DFT results

monoclinic Au<sub>2</sub>CaCl<sub>8</sub> (C2/c) by r2SCAN+rVV10 -> average volume of calcium atoms by Bader partitioning 13.2 Å³, average volume of gold atoms by Bader partitioning 20.0 Å³, average volume of chlorine atoms by Bader partitioning 30.0 Å³